Simulation summary

[r²SCAN] Ta6Mo3Ir (P21/m): energy above hull = 47 meV/atom, cohesive energy = 7.47 eV/atom, states at Fermi level = 0.51 per eV per atom, unenhanced Sommerfeld coefficient = 12.0 mJ/(mol K²), density = 15.53 g/cm³, formation energy with spin-orbit coupling = -0.302 eV/atom
[PBEsol+DMFT] VZrSe₂Te₂ (P2/m, monoclinic), lattice fixed to that of ZrHfSe₂Te₂: electronic heat capacity coefficient γ = 45.846 mJ/(mol K²)
[r2SCAN+rVV10] Ga₂MgBa₂As₄ (C2/m, monoclinic): isochoric heat capacity (50 K) = 91.8 J/(mol K), isochoric heat capacity (100 K) = 162.9 J/(mol K), isochoric heat capacity (200 K) = 205.2 J/(mol K), isochoric heat capacity (298 K) = 215.1 J/(mol K), isochoric heat capacity (600 K) = 222.3 J/(mol K), isochoric heat capacity (1000 K) = 223.2 J/(mol K)
[PBEsol+DMFT] NiIr₇ (Fm3̄m, cubic): electronic heat capacity coefficient γ = 38.320 mJ/(mol K²)
[r²SCAN] stage-1 potassium graphite: superconducting gap = 0.22 meV, gap spread = 69 %, London penetration depth = 57 nm, coherence length = 410 nm, Sommerfeld coefficient with phonon enhancement = 6.4 mJ/(K² mol of formula units), states of both spins at Fermi level = 0.21 per eV per atom [experimental value: Sommerfeld coefficient 6.273 mJ/(mol K²) (low-temperature specific heat)]
[r²SCAN] Zn₄RhZr (F4̄3m, cubic): energy above hull = 62 meV/atom, cohesive energy = 3.21 eV/atom, states at Fermi level = 1.00 per eV per atom, unenhanced Sommerfeld coefficient = 14.22 mJ/(mol K²), density = 8.61 g/cm³
[r2SCAN+rVV10] La₄AsP₂Se (P2/m, monoclinic): energy above hull = 0.0 meV/atom, cohesive energy = 5.72 eV/atom, states at Fermi level = 0.25 per eV per atom, unenhanced Sommerfeld coefficient = 4.72 mJ/(mol K²), density = 5.69 g/cm³
[r²SCAN] Mo₈Nb₃Ta (Immm, orthorhombic): energy above hull = 0.0 meV/atom, cohesive energy = 6.16 eV/atom, states at Fermi level = 0.43 per eV per atom, unenhanced Sommerfeld coefficient = 12.2 mJ/(mol K²), density = 10.39 g/cm³, formation energy with spin-orbit coupling = -0.132 eV/atom
[r²SCAN] Al₁₆Pt₉Y₂ (Immm, orthorhombic): energy above hull = 12 meV/atom, cohesive energy = 5.39 eV/atom, states at Fermi level = 0.23 per eV per atom, unenhanced Sommerfeld coefficient = 14.9 mJ/(mol K²), density = 8.79 g/cm³, formation energy with spin-orbit coupling = -1.049 eV/atom
[PBEsol+DMFT] PtRh₂Mg₆ (P3̄m1, trigonal), (0001) in-plane biaxial strain of +2%: electronic heat capacity coefficient γ = 6.075 mJ/(mol K²)
[PBEsol, quasi-harmonic to first order, at constant pressure, with the electrons' part, if any] CoO2 (Pnnm): heat capacity at constant pressure at 300 K by PBEsol = 52.5 J/(mol K)
[r²SCAN] YRh6P4 (P-6m2): energy above hull = 54 meV/atom, cohesive energy = 5.55 eV/atom, states at Fermi level = 0.41 per eV per atom, unenhanced Sommerfeld coefficient = 10.7 mJ/(mol K²), density = 8.85 g/cm³
[PBEsol+DMFT] AlPdTi (P6₃/mmc, hexagonal): electronic heat capacity coefficient γ = 6.303 mJ/(mol K²)
[PBEsol+DMFT] Ti₄N₂PSe (P6̄m2, hexagonal): electronic heat capacity coefficient γ = 9.440 mJ/(mol K²)
[r2SCAN+U] FeAl2O4 (I41/amd): vibrational entropy (50 K) = 2.8 J/(mol K), vibrational entropy (100 K) = 15.4 J/(mol K), vibrational entropy (200 K) = 53.9 J/(mol K), vibrational entropy (298 K) = 95.2 J/(mol K), vibrational entropy (600 K) = 193.9 J/(mol K), vibrational entropy (1000 K) = 277.9 J/(mol K) [experimental value: FeAl2O4 (hercynite, Fd-3m): standard entropy 117 J/(mol K) (298 K)]
[r²SCAN] AgPtMg₃ (Cmcm, orthorhombic): energy above hull = 47 meV/atom, cohesive energy = 3.22 eV/atom, states at Fermi level = 0.31 per eV per atom, unenhanced Sommerfeld coefficient = 3.65 mJ/(mol K²), density = 7.11 g/cm³, formation energy with spin-orbit coupling = -0.464 eV/atom
[r²SCAN] Nb₃CaSr₄O₁₂ (Im3̄m, cubic): energy above hull = 75 meV/atom, cohesive energy = 6.26 eV/atom, states at Fermi level = 0.28 per eV per atom, unenhanced Sommerfeld coefficient = 13.2 mJ/(mol K²), density = 5.20 g/cm³
[PBEsol+DMFT] Rh₂Sc₃ (P3̄m1, trigonal): electronic heat capacity coefficient γ = 8.430 mJ/(mol K²)
[PBEsol+DMFT] NiCuBi2 (P-3m1): electronic heat capacity coefficient γ = 4.624 mJ/(mol K²)
[r²SCAN] Zn₂Ir₇La₃ (R3̄m, rhombohedral): energy above hull = 0.0 meV/atom, cohesive energy = 6.07 eV/atom, states at Fermi level = 0.39 per eV per atom, unenhanced Sommerfeld coefficient = 11.0 mJ/(mol K²), density = 14.39 g/cm³, formation energy with spin-orbit coupling = -0.678 eV/atom
[r²SCAN] AgLa₃SiSe₇ (P6₃, hexagonal): isochoric heat capacity (50 K) = 121 J/(mol K), isochoric heat capacity (100 K) = 215 J/(mol K), isochoric heat capacity (200 K) = 269 J/(mol K), isochoric heat capacity (298 K) = 284 J/(mol K), isochoric heat capacity (600 K) = 295 J/(mol K), isochoric heat capacity (1000 K) = 298 J/(mol K)
[PBEsol+DMFT] FeY₂C₂(001) slab (C2/m, monoclinic), film thickness 11.3 Å: electronic heat capacity coefficient γ = 26.495 mJ/(mol K²)
[r²SCAN] La2Fe14B (P42/mnm): energy above hull = 39 meV/atom, cohesive energy = 4.67 eV/atom, states at Fermi level = 0.45 per eV per atom, unenhanced Sommerfeld coefficient = 18.0 mJ/(mol K²), density = 7.43 g/cm³ [experimental value: density 7.4 g/cm³]
[PBEsol+DMFT] Ti4Ta2C5 (C2/m): electronic heat capacity coefficient γ = 9.03 mJ/(mol K²)